DFT results

Within r²SCAN with HSE06 band edges, a substitutional W impurity at the Nb site in Sc₁₁Nb₃O₂₄ [No. 1] (Wyckoff position 1a (0.61, 0.08, 0.78)) (remark: further charges may be stable) is found to have a zero-phonon energy for hole capture at a centre of charge 0 of 3.79 eV, a Franck–Condon relaxation energy on hole trapping by the 0 charge state of 0.78 eV, a mean energy of the phonons coupled to hole capture by a centre of charge 0 of 86 meV and a photoluminescence peak energy for radiative recombination of a valence-band hole with the defect in charge state 0 of 3.01 eV.